1. monoclinic ordered As2S1.5Te1.5 [Cm], on the lattice of Sb4S3Te3: rev-vdW-DF2 calculated energy band gap 0.24 eV